Bi2AsS2 (C2/m), temperature: 600, carriers: electrons, doping: 19 | r2SCAN | μ_e (AMSET, 600 K, second-best axis): 18 cm²/(V s) | relative contribution of polar optical phonons to electron scattering in the pure crystal at 600 K: 92 % | Fröhlich scattering rate for electrons in the pristine material at 600 K: 124.4 per ps | electron drift mobility μ computed using AMSET at a carrier density of 10¹⁹ cm⁻³ and 600 K: 33 cm²/(V s) | σ (AMSET, n_e = 10¹⁹ cm⁻³, T = 600 K): 166 S/cm | AMSET power factor at 600 K and optimal electron doping along the most favourable axis: 32.6 μW/(cm K²)